First-principles data

hybrid DFT (HSE06) gives the potassium rubidium tin arsenide K3RbSn2As4 (space group Cm) a volume of the conventional unit cell of 699.9 Å³ and a number of formula units Z of 2.

DFT (PBEsol) predicts that In2Al4As3P3 (space group P3m1) has a conventional cell volume (Z = 1) of 278.7 Å³.

r²SCAN+U gives dicalcium ferrite (Ca2Fe2O5) (space group R-3m) a cell volume (hexagonal axes) of 688.0 Å³ and a number of formula units Z of 6.

hybrid DFT (HSE06) predicts that intermetallic MnAl2 (space group P4/mmm) (remark: doubtful) has a unit-cell volume (3 atoms) of 53.57 Å³ and a volume per atom of 17.86 Å³.